{"formula": "CrSi2 (10-10) on an AgInTe2 (001) substrate", "xc": "r2SCAN+rVV10", "shortest interatomic distance across the interface [Å]": 2.46}